Simulation summary

formula & symmetry & method & remark & result \\
\hline
Ag₄AsSe₃ & Cc, no. 9 & DFT-r2SCAN & - & conventional cell volume (Z = 4) 754.6 Å³ \\
Li₂AgSn & F-43m, no. 216 & PET-OMat-S (machine-learned potential) & - & conventional cell volume (16 atoms) 286.2 Å³ \\
V₃W₂Cr & Cmmm, no. 65 & DFT-r2SCAN & - & conventional cell volume (Z = 2) 167.5 Å³ \\
Pd₄Au₃ & C2/m, no. 12 & EAM (force field) & - & conventional cell volume (14 atoms) 219.4 Å³ \\
AlTi₃N₂ & P6₃/mmc, no. 194 & DFT-r2SCAN & - & conventional cell volume 142.2 Å³; number of formula units Z 2 \\
LuRh3B2 & P6/mmm & DFT-PBEsol & - & conventional cell volume (6 atoms) 76.02 Å³ \\
Ag₂PO₄ & Fddd, no. 70 & DFT-r2SCAN & doubtful: it relaxed to a cell whose proportions differ from the given one's by over 8% & conventional cell volume 724.8 Å³; number of formula units Z 8 \\
Ti3Ru2Cu & P4/mmm & DFT-r2SCAN & - & conventional cell volume 86.56 Å³; number of formula units Z 1 \\
LiPb & Fd-3m, no. 227 & DFT-PBEsol & - & conventional cell volume (16 atoms) 393.3 Å³ \\
Cd₂Se₃S & Pc, no. 7 & r2SCAN+rVV10 & - & conventional cell volume (12 atoms) 282.5 Å³ \\
LaMnAl₄ & Cmcm, no. 63 & DFT-r2SCAN & - & conventional cell volume (Z = 4) 468.2 Å³ \\
Zn₄SSeTe₂ & P3m1, no. 156 & MACE-MPA-0 (machine-learned potential) & - & conventional cell volume (8 atoms) 206.7 Å³ \\
MnO & Pm-3n & r2SCAN+U & - & conventional cell volume 195.7 Å³; number of atoms in the cell 12; volume per atom 16.31 Å³ \\
rocksalt mercury(II) telluride & - & r2SCAN+rVV10 & - & conventional cell volume (8 atoms) 220.9 Å³; volume per atom 27.61 Å³ \\
Ti₂Ta₃WOs₄ & Cmmm, no. 65 & DFT-PBE & - & conventional cell volume 316.4 Å³; number of atoms in the cell 20 \\
LaZnNb₂O₇Cl & P4/mmm, no. 123 & DFT-PBEsol & - & conventional cell volume 175.3 Å³; number of formula units Z 1; volume per atom 14.61 Å³ \\
Sc₃BN₄ & P3m1, no. 156 & DFT (LDA) & - & conventional cell volume (Z = 1) 95.73 Å³ \\
NbMo₂CN₂ & P-6m2, no. 187 & DFT-PBEsol & - & conventional cell volume 61.27 Å³; number of atoms in the cell 6; volume per atom 10.21 Å³ \\
Ti₃P & I-4, no. 82 & SevenNet-l3i5 (machine-learned potential) & - & conventional cell volume (Z = 8) 493.0 Å³ \\
NaNi2O3 & P-3m1 & DFT-r2SCAN & - & conventional cell volume (6 atoms) 57.06 Å³ \\
LiFeAs₂O₇ & C2, no. 5 & r2SCAN+U & - & conventional cell volume 257.0 Å³; number of atoms in the cell 22 \\
Mg2FeH6 & Fm-3m & DFT-r2SCAN & - & conventional cell volume 255.2 Å³; number of atoms in the cell 36; volume per atom 7.090 Å³ \\
TlGa3AlAs5 & R3m & PET-MAD-S 1.6+D3(BJ) (machine-learned potential) & - & conventional cell volume (hexagonal axes, 30 atoms) 718.0 Å³; volume per atom 23.93 Å³ \\
antiperovskite La₃InC & - & PET-MAD-S 1.6 (machine-learned potential) & - & conventional cell volume 141.2 Å³; number of atoms in the cell 5 \\
Al₂Ga₂TeSeS₂ & Cm, no. 8 & r2SCAN+D3(BJ) & - & conventional cell volume 395.0 Å³; number of formula units Z 2 \\
Li2YAlSeS3 & Pm & DFT-PBEsol & - & conventional cell volume (Z = 1) 147.1 Å³; volume per atom 18.38 Å³ \\
Yb₂SiO₄ & C2/m, no. 12 & DFT-r2SCAN & - & conventional cell volume (Z = 4) 348.9 Å³ \\
Nb₂SnTe₆ & C2/m, no. 12 & rVV10 & - & conventional cell volume (Z = 2) 540.4 Å³ \\
IrV₂O₇ & Pnma, no. 62 & r2SCAN+rVV10 & - & conventional cell volume 409.2 Å³; number of formula units Z 4; volume per atom 10.23 Å³ \\
zirconium monosilicide & P6₃/mmc, no. 194 & vdW-DF-cx & - & conventional cell volume 96.65 Å³; number of formula units Z 2 \\
U₄ReOsAl₆ & P-3m1, no. 164 & DFT (LDA) & - & conventional cell volume (12 atoms) 205.5 Å³; volume per atom 17.13 Å³ \\
triclinic rubrene (C₄₂H₂₈) & P-1, no. 2 & r2SCAN+rVV10 & - & conventional cell volume (Z = 1) 652.9 Å³ \\